Compound; Space group; System; Method; Result
Bi3CuGe5MoO18; P1; -; r2SCANh; magnetic moment 0.00 μB/atom
Gd5Ge3C(10-12); P63/mcm; -; DFT-r2SCAN; work function 3.19 eV
ZrSr2O4; Pbam; Nb_Zr center; r2SCAN with HSE06 band edges; "no. of unpaired e⁻ (charge +1) 0.00; no. of unpaired e⁻ (charge 0) 1"
Pd5Te; C2/m; -; DFT-r2SCAN; average volume per atom 16.0 A^3/atom